Calculated properties

DFT (r2SCAN) run on amorphous Sn29Al27Si23In21 oxide (remark: a learned potential made the glass) finished: static dielectric constant = 10.485
DFT (r2SCAN) run on Mn2Co2IrPtGa2 (space group P-4m2, No. 115) finished: bulk modulus = 188 GPa